Simulation summary

Crystal & Symmetry & Method & Result \\
\hline
SrLaNi2As2 & P-3m1 & DFT (r2SCAN) & mean Bader basin volume V$_{Bader}$ of Sr 18.8 Å³; mean Bader basin volume V$_{Bader}$ of La 21.3 Å³; mean Bader basin volume V$_{Bader}$ of Ni 17.2 Å³; mean Bader basin volume V$_{Bader}$ of As 25.9 Å³ \\
FeTa$_{2}$Se$_{4}$ & C2/m, no. 12 & DFT (r2SCAN) & mean Bader basin volume V$_{Bader}$ of Fe 11.9 Å³; mean Bader basin volume V$_{Bader}$ of Ta 14.3 Å³; mean Bader basin volume V$_{Bader}$ of Se 24.2 Å³ \\